Mg₂Cu₄Au₃ in C2/m
functional: r²SCAN
color coordinate L*: 87
colour parameter a*: 3
color parameter b*: 17
chroma (C*ab): 18

Lu₂Ir₃Si₅ in Ibam
functional: r²SCAN
color coordinate L*: 69
colour parameter a*: 5
color parameter b*: 1
chroma (C*ab): 5

CuAgZn₃ in Pnma
functional: r²SCAN
color coordinate L*: 89
colour parameter a*: -2
color parameter b*: 4
chroma (C*ab): 4

Ba₂Cu₃InGe₄ in P-4m2
functional: r²SCAN
color coordinate L*: 73
colour parameter a*: 2
color parameter b*: -1
chroma (C*ab): 2